Simulation summary

Task: estimate the r²SCAN result for orthorhombic NbOsB [Pbam].
Answer: intermediate-to-maximum principal plasma frequency ratio 0.60, solar absorptance of a flat surface 45 %, T_vis (daylight, 10 nm thick film) 14 %, −ε1/ε2 at 633 nm 0.00, R(633 nm) 54 % and reflectivity difference ΔR between polarisations at λ = 633 nm 2 points

Task: estimate the r2SCAN+rVV10 result for tetragonal La2PbSe [I4_1/amd].
Answer: DOS at the Fermi level 0.21 per eV per atom

Task: estimate the r²SCAN result for monoclinic Ca2Ag2Sn [C2/c].
Answer: hyperbolic bandwidth 0.00 eV and mean imaginary part of the interband dielectric function from 800 to 2500 nm 39

Task: estimate the r²SCAN result for the (11-23) surface of NbC6 [R-3m].
Answer: specific surface energy 0.5 J/m2